DFT results

1. NiSi2/Ga2AsP(001): r2SCAN with HSE06 band edges (remark: this method failed a lab check: a barrier's change between two contacts on one III–V crystal; this method failed a lab check: a barrier's change between two nitrides or other such compounds on Si or Ge) barrier height ΦBn 1.36 eV, barrier height ΦBp 0.45 eV
2. Zr2GeC [No. 160]: r2SCAN-L average volume per atom 17 Å^3/atom
3. Zn4InSn [No. 216]: r²SCAN computed electronic band gap 0.0 eV
4. Pt4Si3Ge [No. 160]: GGA-PBEsol average volume per atom 15 Å^3/atom
5. AcP3N6 [Ibam]: HSE computed direct band gap 3.05 eV, computed band gap with SOC 2.79 eV, computed direct band gap with SOC 3.05 eV
6. Ti2GeN [No. 194]: r2SCAN with the coupling to phonons linear specific heat coefficient at the r2SCAN level 6.65 mJ/(mol K²)
7. γ-CuBr [No. 216]: B3LYP computed direct band gap 2.35 eV [observed: band gap = 2.94 eV (298 K)]
8. MgAl2SiO6 [P212121]: r²SCAN average volume per atom 10 Å^3/atom
9. (100) Ag2CdGeS4 surface [No. 33]: r2SCAN+rVV10 VBM depth below vacuum 6.0 eV
10. ScRu2Si [No. 225]: r²SCAN g(EF) 0.85 per eV per atom
11. In8Bi2AsP3 [Pm]: r²SCAN average volume per atom 25 Å^3/atom
12. NbSnS4 [No. 12]: HSE06+D3(BJ) computed electronic band gap 0.0 eV